First-principles data

DFT-r2SCAN gives α-quartz germanium dioxide (space group P3$_1$21) (remark: signs depend on the cell's orientation) a piezoelectric strain coefficient (d11) of 6.5 pC/N and a piezoelectric strain coefficient (d14) of -5.1 pC/N. DFT-r2SCAN predicts that Rb$_2$PbO$_3$ (space group Cmc2$_1$) (remark: signs depend on the cell's orientation) has a piezoelectric strain coefficient (d15) of 19.3 pC/N, a piezoelectric strain coefficient (d24) of -5.3 pC/N, a piezoelectric strain coefficient (d31) of 14.1 pC/N, a piezoelectric strain coefficient (d32) of -18.8 pC/N and a piezoelectric strain coefficient (d33) of 6.6 pC/N. r²SCAN+rVV10 and r²SCAN gives CaLa$_2$Te$_4$ (space group I$\bar{4}$2d) (remark: signs depend on the cell's orientation) a piezoelectric strain coefficient (d14) of -12.3 pC/N and a piezoelectric strain coefficient (d36) of -14.1 pC/N. r²SCAN+rVV10 and r²SCAN gives ZnGaAlTe$_4$ (space group I$\bar{4}$) (remark: signs depend on the cell's orientation) a piezoelectric strain coefficient (d14) of 1.6 pC/N, a piezoelectric strain coefficient (d15) of 0.7 pC/N, a piezoelectric strain coefficient (d31) of 0.4 pC/N and a piezoelectric strain coefficient (d36) of 2.0 pC/N. DFT-r2SCAN gives Y2TeO6 (space group P212121) (remark: signs depend on the cell's orientation) a piezoelectric strain coefficient (d14) of 3.1 pC/N, a piezoelectric strain coefficient (d25) of 5.8 pC/N and a piezoelectric strain coefficient (d36) of 1.4 pC/N. r²SCAN+rVV10 and r²SCAN predicts that NH$_4$BAsO$_4$F (space group Cc) (remark: signs depend on the cell's orientation) has a piezoelectric strain coefficient (d31) of -0.5 pC/N, a piezoelectric strain coefficient (d32) of 0.6 pC/N, a piezoelectric strain coefficient (d33) of -3.5 pC/N and a piezoelectric strain coefficient (d35) of -1.8 pC/N. DFT-r2SCAN gives BaSi$_6$N$_8$ (space group Imm2) (remark: signs depend on the cell's orientation) a piezoelectric strain coefficient (d15) of -1.4 pC/N, a piezoelectric strain coefficient (d24) of 4.0 pC/N, a piezoelectric strain coefficient (d31) of -2.3 pC/N, a piezoelectric strain coefficient (d32) of 1.6 pC/N and a piezoelectric strain coefficient (d33) of -1.4 pC/N. DFT-r2SCAN gives Cu$_2$SiSe$_3$ (space group Cc) (remark: signs depend on the cell's orientation) a piezoelectric strain coefficient (d31) of -0.1 pC/N, a piezoelectric strain coefficient (d32) of -1.3 pC/N, a piezoelectric strain coefficient (d33) of 2.2 pC/N and a piezoelectric strain coefficient (d35) of -1.3 pC/N. r²SCAN+rVV10 and r²SCAN predicts that C$_2$H$_9$Ag$_2$N$_2$S$_3$Sb (space group Pc) (remark: signs depend on the cell's orientation) has a piezoelectric strain coefficient (d31) of -0.6 pC/N, a piezoelectric strain coefficient (d32) of 1.4 pC/N, a piezoelectric strain coefficient (d33) of -6.4 pC/N and a piezoelectric strain coefficient (d35) of 1.5 pC/N. DFT-r2SCAN predicts that Ca$_2$MgP$_2$ (space group Cmc2$_1$) (remark: signs depend on the cell's orientation) has a piezoelectric strain coefficient (d15) of 1.0 pC/N, a piezoelectric strain coefficient (d24) of -6.3 pC/N, a piezoelectric strain coefficient (d31) of 1.1 pC/N, a piezoelectric strain coefficient (d32) of -6.9 pC/N and a piezoelectric strain coefficient (d33) of 8.5 pC/N. DFT-r2SCAN gives quartz-type BPO4 (space group P3121) (remark: signs depend on the cell's orientation) a piezoelectric strain coefficient (d11) of 1.0 pC/N and a piezoelectric strain coefficient (d14) of 0.1 pC/N. r²SCAN+rVV10 and r²SCAN gives Sr$_2$ZnAsP (space group Cmc2$_1$) (remark: signs depend on the cell's orientation) a piezoelectric strain coefficient (d15) of -2.6 pC/N, a piezoelectric strain coefficient (d24) of -25.6 pC/N, a piezoelectric strain coefficient (d31) of 12.0 pC/N, a piezoelectric strain coefficient (d32) of -82.5 pC/N and a piezoelectric strain coefficient (d33) of 62.7 pC/N.